[r2SCAN] tetragonal RhMo (space group P4/mmm): 400–700 nm absorption cross section per volume of a sphere in water in the small-particle limit = 6.9 μm²/μm³, 700–1350 nm absorption cross section per volume of a sphere in water in the small-particle limit = 2.8 μm²/μm³